Computed values

AgAu₄Zn₂ (space group I4/mmm, #139)
functional: r2SCAN
theoretical band gap with spin-orbit coupling: 0.00 eV

ScHfAu2Ga2 (space group P-6m2)
functional: r2SCAN
theoretical band gap with spin-orbit coupling: 0.00 eV

SrIrSn₅ (space group P4/mmm, #123)
functional: r2SCAN
theoretical band gap with spin-orbit coupling: 0.00 eV

YTaFe (space group P4/nmm, #129)
functional: r2SCAN
theoretical band gap with spin-orbit coupling: 0.00 eV

HfCoZn (space group Cmcm, #63)
functional: r2SCAN
theoretical band gap with spin-orbit coupling: 0.00 eV

Zr₀.₉Hf₀.₁O₂ (space group P2₁/c, #14), substitutionally disordered alloy
functional: HSE06
theoretical band gap with spin-orbit coupling: 5.23 eV
theoretical least direct gap: 5.28 eV
theoretical gap bowing: 0.31 eV

Ag₃PtI₂Br₆ (space group C2/m, #12)
functional: r2SCAN+rVV10
theoretical band gap with spin-orbit coupling: 0.00 eV

HfZrCoCu (space group F-43m, #216)
functional: r2SCAN
theoretical band gap with spin-orbit coupling: 0.00 eV

Sc₃Pd₂Pt (space group P4/mmm, #123)
functional: r2SCAN
theoretical band gap with spin-orbit coupling: 0.00 eV

YbGeTeO₆ (space group P312, #149)
functional: r2SCAN
theoretical band gap with spin-orbit coupling: 0.00 eV

Ba2PdAu3In4 (space group P-4m2)
functional: r2SCAN
theoretical band gap with spin-orbit coupling: 0.00 eV

La₄SnAs₂Se (space group P2/m, #10)
functional: HSE06
theoretical band gap with spin-orbit coupling: 0.00 eV

Cs₄Pb₃PuBr₁₂ (space group C2/m, #12)
functional: r2SCAN+U
theoretical band gap with spin-orbit coupling: 0.00 eV

CrTi₃Te₆ (space group R-3, #148)
functional: r2SCAN
theoretical band gap with spin-orbit coupling: 0.00 eV

Sc8Si3Te4Se (space group R-3m)
functional: r2SCAN
theoretical band gap with spin-orbit coupling: 0.00 eV

ordered Ge₀.₈₇₅Si₀.₁₂₅O₂ (space group Cmmm, #65)
functional: HSE06
theoretical band gap with spin-orbit coupling: 4.14 eV
density: 6.04 g/cm³
energy above competing phases: 35 meV/atom

ordered Sc₂BiSb₀.₅As₀.₅ (space group P2/m, #10)
functional: HSE06
theoretical band gap with spin-orbit coupling: 0.00 eV

In₀.₃₇₈Al₀.₆₂₂Sb (space group F-43m, #216), substitutionally disordered alloy
functional: HSE06
theoretical band gap with spin-orbit coupling: 1.32 eV
theoretical gap bowing: 0.24 eV

Ag2ScTe3 (space group C2/m)
functional: HSE06
theoretical band gap with spin-orbit coupling: 0.00 eV

La4BiNS2 (space group Cmcm)
functional: HSE06
theoretical band gap with spin-orbit coupling: 0.00 eV

ordered Hf₁.₅Zr₁.₅Pt₂ (space group Pm, #6)
functional: r2SCAN
theoretical band gap with spin-orbit coupling: 0.00 eV

Sc₃Ta₂NbC₆ (space group C2/m, #12)
functional: HSE06
theoretical band gap with spin-orbit coupling: 0.00 eV

HgMn₅Br₁₂ (space group C2/m, #12)
functional: r2SCAN+U+rVV10
theoretical band gap with spin-orbit coupling: 2.37 eV

Cd₀.₉₃₂Ge₀.₀₆₈Se (space group P6₃mc, #186), substitutionally disordered alloy
functional: HSE06
theoretical band gap with spin-orbit coupling: 1.02 eV